DFT results

α-germanium(II) selenide by r²SCAN+D4 -> conventional cell volume (8 atoms) 191.6 Å³, volume per atom 23.95 Å³
strontium silver oxide SrAgO2 in C2/m, monoclinic by r²SCAN -> conventional cell volume 246.6 Å³, number of atoms in the cell 16, volume per atom 15.41 Å³